First-principles data

In5CuTe8 (I-4m2, no. 119), (110) surface plane by r2SCAN+rVV10 → surface energy 0.6 J/m²
IrSrO3 (Cmcm, no. 63), (130) surface plane by DFT-r2SCAN → surface energy 1.1 J/m²
ZrFeCo4Al2 (P4/mmm), (111) surface by DFT-r2SCAN → surface energy 2.4 J/m²
IrSnAuS3 (Cmcm, no. 63), (010) surface plane, Au-terminated, with Sn beneath by DFT-r2SCAN → surface energy 0.5 J/m²